According to r²SCAN shifted to the HSE06 gap, RaVN2 [Cmce, #64] has a theoretical absorption onset relative to the band gap of 0.18 eV, a direct absorption onset at α = 10 μm⁻¹ of 1.39 eV, a linear absorption coefficient (direct transitions, 589 nm) of 18 per μm and a theoretical maximum power conversion efficiency of a 0.5 μm thick solar cell from direct absorption of 28.0 %.
According to r²SCAN shifted to the HSE06 gap + SOC, ThH2Po [Pmmn] has a theoretical absorption onset relative to the band gap of 0.26 eV, a direct absorption onset at α = 10 μm⁻¹ of 1.81 eV, a linear absorption coefficient (direct transitions, 589 nm) of 32 per μm and a theoretical maximum power conversion efficiency of a 0.5 μm thick solar cell from direct absorption of 10.3 %.
According to r²SCAN+rVV10 shifted to the HSE06 gap, rhombohedral KPuSe$_2$ [R-3m, No. 166] has a theoretical absorption onset relative to the band gap of 0.77 eV, a direct absorption onset at α = 10 μm⁻¹ of 2.61 eV, a linear absorption coefficient (direct transitions, 589 nm) of 0.00 per μm and a theoretical maximum power conversion efficiency of a 0.5 μm thick solar cell from direct absorption of 9.0 %.
According to r²SCAN shifted to the HSE06 gap + SOC, Tl5Se2Br [I4/mcm] has a theoretical absorption onset relative to the band gap of 0.49 eV, a direct absorption onset at α = 10 μm⁻¹ of 1.65 eV, a linear absorption coefficient (direct transitions, 589 nm) of 27 per μm and a theoretical maximum power conversion efficiency of a 0.5 μm thick solar cell from direct absorption of 6.6 %.
At the r²SCAN shifted to the HSE06 gap level, Mg3MnSe4 [P2/c] shows a theoretical absorption onset relative to the band gap of 0.70 eV, a direct absorption onset at α = 10 μm⁻¹ of 3.71 eV, a linear absorption coefficient (direct transitions, 589 nm) of 0.00 per μm and a theoretical maximum power conversion efficiency of a 0.5 μm thick solar cell from direct absorption of 3.1 %.
According to r²SCAN+U shifted to the HSE06 gap, triclinic FeSnF$_6$ [P-1, No. 2] has a theoretical absorption onset relative to the band gap of 1.35 eV, a direct absorption onset at α = 10 μm⁻¹ of 6.01 eV, a linear absorption coefficient (direct transitions, 589 nm) of 0.00 per μm and a theoretical maximum power conversion efficiency of a 0.5 μm thick solar cell from direct absorption of 1.0 %.
According to r²SCAN+rVV10 shifted to the HSE06 gap, Cs2PaU2S6 [C2/m] has a theoretical absorption onset relative to the band gap of 0.02 eV, a direct absorption onset at α = 10 μm⁻¹ of 0.99 eV, a linear absorption coefficient (direct transitions, 589 nm) of 12 per μm and a theoretical maximum power conversion efficiency of a 0.5 μm thick solar cell from direct absorption of 26.9 %.
At the r²SCAN+U shifted to the HSE06 gap level, beta-iron(II) molybdate shows a theoretical absorption onset relative to the band gap of 0.28 eV, a direct absorption onset at α = 10 μm⁻¹ of 3.19 eV, a linear absorption coefficient (direct transitions, 589 nm) of 0.00 per μm and a theoretical maximum power conversion efficiency of a 0.5 μm thick solar cell from direct absorption of 10.7 %.
At the r²SCAN+U shifted to the HSE06 gap level, monoclinic NaMnAs$_2$O$_7$ [C2, No. 5] shows a theoretical absorption onset relative to the band gap of 0.55 eV, a direct absorption onset at α = 10 μm⁻¹ of 3.19 eV, a linear absorption coefficient (direct transitions, 589 nm) of 0.00 per μm and a theoretical maximum power conversion efficiency of a 0.5 μm thick solar cell from direct absorption of 3.4 %.
According to r²SCAN+rVV10 shifted to the HSE06 gap, orthorhombic Cs$_2$PdH$_2$ [Pnnm, No. 58] has a theoretical absorption onset relative to the band gap of 0.19 eV, a direct absorption onset at α = 10 μm⁻¹ of 2.70 eV, a linear absorption coefficient (direct transitions, 589 nm) of 0.00 per μm and a theoretical maximum power conversion efficiency of a 0.5 μm thick solar cell from direct absorption of 12.6 %.
At the r²SCAN+U shifted to the HSE06 gap level, NiMn(PO4)2 [R3] shows a theoretical absorption onset relative to the band gap of 0.17 eV, a direct absorption onset at α = 10 μm⁻¹ of 2.84 eV, a linear absorption coefficient (direct transitions, 589 nm) of 0.00 per μm and a theoretical maximum power conversion efficiency of a 0.5 μm thick solar cell from direct absorption of 11.9 %.
At the r²SCAN+rVV10 shifted to the HSE06 gap level, trigonal W$_3$MoSe$_6$S$_2$ [P3m1, No. 156] shows a theoretical absorption onset relative to the band gap of 0.90 eV, a direct absorption onset at α = 10 μm⁻¹ of 2.14 eV, a linear absorption coefficient (direct transitions, 589 nm) of 9.6 per μm and a theoretical maximum power conversion efficiency of a 0.5 μm thick solar cell from direct absorption of 11.4 %.
At the r²SCAN shifted to the HSE06 gap level, monoclinic CsCu(SO$_4$)$_2$ [C2/m, No. 12] shows a theoretical absorption onset relative to the band gap of 0.14 eV, a direct absorption onset at α = 10 μm⁻¹ of 2.09 eV and a theoretical maximum power conversion efficiency of a 0.5 μm thick solar cell from direct absorption of 21.8 %.
According to r²SCAN shifted to the HSE06 gap, tetragonal RbTl$_2$NpF$_8$ [I-4m2, No. 119] has a theoretical absorption onset relative to the band gap of 0.05 eV, a direct absorption onset at α = 10 μm⁻¹ of 3.30 eV, a linear absorption coefficient (direct transitions, 589 nm) of 0.00 per μm and a theoretical maximum power conversion efficiency of a 0.5 μm thick solar cell from direct absorption of 14.4 %.
At the r²SCAN+U shifted to the HSE06 gap level, orthorhombic Mg$_6$FeVO$_8$ [Cmmm, No. 65] shows a theoretical absorption onset relative to the band gap of 0.36 eV, a direct absorption onset at α = 10 μm⁻¹ of 5.12 eV, a linear absorption coefficient (direct transitions, 589 nm) of 0.00 per μm and a theoretical maximum power conversion efficiency of a 0.5 μm thick solar cell from direct absorption of 2.5 %.
At the r²SCAN+U shifted to the HSE06 gap level, triclinic Li$_3$Mn$_2$Cr$_2$O$_8$ [P-1, No. 2] shows a theoretical absorption onset relative to the band gap of 0.38 eV, a direct absorption onset at α = 10 μm⁻¹ of 3.78 eV, a linear absorption coefficient (direct transitions, 589 nm) of 0.00 per μm and a theoretical maximum power conversion efficiency of a 0.5 μm thick solar cell from direct absorption of 5.6 %.
At the r²SCAN shifted to the HSE06 gap level, Na2PaNpN4 [P2/m] shows a theoretical absorption onset relative to the band gap of 0.23 eV, a direct absorption onset at α = 10 μm⁻¹ of 2.52 eV, a linear absorption coefficient (direct transitions, 589 nm) of 0.00 per μm and a theoretical maximum power conversion efficiency of a 0.5 μm thick solar cell from direct absorption of 10.8 %.
At the r²SCAN+rVV10 shifted to the HSE06 gap level, orthorhombic K$_2$ZrSe$_3$ [Cmcm, No. 63] shows a theoretical absorption onset relative to the band gap of 0.06 eV, a direct absorption onset at α = 10 μm⁻¹ of 2.31 eV, a linear absorption coefficient (direct transitions, 589 nm) of 2.6 per μm and a theoretical maximum power conversion efficiency of a 0.5 μm thick solar cell from direct absorption of 22.0 %.
At the r²SCAN+U shifted to the HSE06 gap level, orthorhombic NaLuFeO$_3$ [Cmcm, No. 63] shows a theoretical absorption onset relative to the band gap of 0.47 eV, a direct absorption onset at α = 10 μm⁻¹ of 3.56 eV, a linear absorption coefficient (direct transitions, 589 nm) of 0.00 per μm and a theoretical maximum power conversion efficiency of a 0.5 μm thick solar cell from direct absorption of 7.7 %.
According to r²SCAN+rVV10 shifted to the HSE06 gap, orthorhombic UGeTe$_4$ [Cmc2$_1$, No. 36] has a theoretical absorption onset relative to the band gap of 0.03 eV, a direct absorption onset at α = 10 μm⁻¹ of 1.84 eV, a linear absorption coefficient (direct transitions, 589 nm) of 16 per μm and a theoretical maximum power conversion efficiency of a 0.5 μm thick solar cell from direct absorption of 31.4 %.
At the r²SCAN+rVV10 shifted to the HSE06 gap level, monoclinic Ba$_3$Se$_4$I$_2$ [C2/c, No. 15] shows a theoretical absorption onset relative to the band gap of 0.18 eV, a direct absorption onset at α = 10 μm⁻¹ of 2.96 eV, a linear absorption coefficient (direct transitions, 589 nm) of 0.00 per μm and a theoretical maximum power conversion efficiency of a 0.5 μm thick solar cell from direct absorption of 8.0 %.
At the r²SCAN+rVV10 shifted to the HSE06 gap level, rhombohedral K$_3$CeSm$_3$S$_8$ [R-3m, No. 166] (remark: 4f levels left out) shows a theoretical absorption onset relative to the band gap of 0.28 eV, a direct absorption onset at α = 10 μm⁻¹ of 3.16 eV, a linear absorption coefficient (direct transitions, 589 nm) of 0.00 per μm and a theoretical maximum power conversion efficiency of a 0.5 μm thick solar cell from direct absorption of 6.8 %.
According to r²SCAN shifted to the HSE06 gap, rhombohedral Li$_2$BiPuO$_6$ [R-3, No. 148] has a theoretical absorption onset relative to the band gap of 0.00 eV, a direct absorption onset at α = 10 μm⁻¹ of 2.24 eV, a linear absorption coefficient (direct transitions, 589 nm) of 0.00 per μm and a theoretical maximum power conversion efficiency of a 0.5 μm thick solar cell from direct absorption of 20.3 %.
According to r²SCAN+rVV10 shifted to the HSE06 gap, monoclinic Pa$_2$SnS$_6$ [C2/c, No. 15] has a theoretical absorption onset relative to the band gap of 0.09 eV, a direct absorption onset at α = 10 μm⁻¹ of 2.47 eV, a linear absorption coefficient (direct transitions, 589 nm) of 0.00 per μm and a theoretical maximum power conversion efficiency of a 0.5 μm thick solar cell from direct absorption of 16.2 %.
According to r²SCAN+U shifted to the HSE06 gap, Ti3V2O9 [C2/c] has a theoretical absorption onset relative to the band gap of 0.19 eV, a direct absorption onset at α = 10 μm⁻¹ of 2.75 eV, a linear absorption coefficient (direct transitions, 589 nm) of 0.00 per μm and a theoretical maximum power conversion efficiency of a 0.5 μm thick solar cell from direct absorption of 13.2 %.
According to r²SCAN+rVV10 shifted to the HSE06 gap, monoclinic Sr$_2$GeAs$_2$ [P2$_1$/c, No. 14] has a theoretical absorption onset relative to the band gap of 0.39 eV, a direct absorption onset at α = 10 μm⁻¹ of 1.65 eV, a linear absorption coefficient (direct transitions, 589 nm) of 23 per μm and a theoretical maximum power conversion efficiency of a 0.5 μm thick solar cell from direct absorption of 20.9 %.
According to r²SCAN+rVV10 shifted to the HSE06 gap, K2GeAs2 [Ibam] has a theoretical absorption onset relative to the band gap of 0.31 eV, a direct absorption onset at α = 10 μm⁻¹ of 2.38 eV, a linear absorption coefficient (direct transitions, 589 nm) of 3.9 per μm and a theoretical maximum power conversion efficiency of a 0.5 μm thick solar cell from direct absorption of 22.4 %.
At the r²SCAN+rVV10 shifted to the HSE06 gap level, monoclinic NpH$_2$Cl$_8$ [C2/m, No. 12] shows a theoretical absorption onset relative to the band gap of 0.15 eV, a direct absorption onset at α = 10 μm⁻¹ of 2.71 eV, a linear absorption coefficient (direct transitions, 589 nm) of 0.00 per μm and a theoretical maximum power conversion efficiency of a 0.5 μm thick solar cell from direct absorption of 11.7 %.
At the r²SCAN+rVV10 shifted to the HSE06 gap level, monoclinic Rb$_2$HgTcCl$_6$ [C2/m, No. 12] shows a theoretical absorption onset relative to the band gap of 0.13 eV, a direct absorption onset at α = 10 μm⁻¹ of 2.62 eV, a linear absorption coefficient (direct transitions, 589 nm) of 0.00 per μm and a theoretical maximum power conversion efficiency of a 0.5 μm thick solar cell from direct absorption of 10.3 %.
At the r²SCAN shifted to the HSE06 gap level, triclinic Ag$_8$Sb$_5$As$_3$S$_{16}$ [P1, No. 1] shows a theoretical absorption onset relative to the band gap of 0.07 eV, a direct absorption onset at α = 10 μm⁻¹ of 2.51 eV, a linear absorption coefficient (direct transitions, 589 nm) of 3.4 per μm and a theoretical maximum power conversion efficiency of a 0.5 μm thick solar cell from direct absorption of 23.0 %.
At the r²SCAN+rVV10 shifted to the HSE06 gap level, monoclinic Rb$_3$NpPu$_2$S$_6$ [C2/m, No. 12] shows a theoretical absorption onset relative to the band gap of 0.33 eV, a direct absorption onset at α = 10 μm⁻¹ of 2.09 eV and a theoretical maximum power conversion efficiency of a 0.5 μm thick solar cell from direct absorption of 19.9 %.
At the r²SCAN+rVV10 shifted to the HSE06 gap level, KTl3U2S6 [C2/m] shows a theoretical absorption onset relative to the band gap of 0.03 eV, a direct absorption onset at α = 10 μm⁻¹ of 2.49 eV, a linear absorption coefficient (direct transitions, 589 nm) of 0.047 per μm and a theoretical maximum power conversion efficiency of a 0.5 μm thick solar cell from direct absorption of 14.4 %.